Ni2PdCo (R3m) by GGA-PBEsol => conventional cell volume (hexagonal axes, 12 atoms) 139.8 Å³, volume per atom 11.65 Å³
Al2Zn3O6 (Cm) by GGA-PBE => conventional cell volume 239.3 Å³, number of atoms in the cell 22
LaSO (I4/mmm) by PET-OMAD-S+D3(BJ) (machine-learned potential) => conventional cell volume 233.6 Å³, number of atoms in the cell 12, volume per atom 19.47 Å³
B2 GaIr by SevenNet-0 (machine-learned potential) => conventional cell volume (Z = 1) 28.79 Å³, volume per atom 14.40 Å³